Calculated properties

FeCuSb (P4/nmm)
functional: r2SCAN
net magnetic moment: 2.6 μB per formula unit

BaH2 (P6_3/mmc)
functional: r2SCAN
magnetic moment: 0.00 μB per formula unit

Tl2OsSbO6 (Imm2)
functional: r2SCAN
net moment: 0.00 μB per formula unit

Nb4As3Se (P-6m2)
functional: PBEsol
net magnetic moment per formula unit: 0.00 μB

NaCa2Bi3 (P-62m)
functional: rev-vdW-DF2
magnetic moment: 0.00 μB/formula unit

GeSb3Se6 (R3)
functional: r2SCAN+rVV10
magnetic moment per formula unit: 0.00 μB

WTcSi (Pnma)
functional: r2SCAN
magnetic moment: 0.00 μB per formula unit

Bi2PdB8N8 (R-3m)
functional: vdW-DF3-opt2
total spin moment per formula unit: 0.00 μB

VAsO2Br (P2_1/m)
functional: r2SCAN+U
net moment: 0.00 μB per formula unit

LiMn4O8 (P212121)
functional: r2SCAN+U
magnetic moment: 0.00 μB per formula unit

Eu3In2P4 (Pnnm)
functional: r2SCAN+D4
total spin moment: 21.0 μB/formula unit

Hf3NbC4 (P63/mmc)
functional: PBEsol
net moment: 0.00 μB/formula unit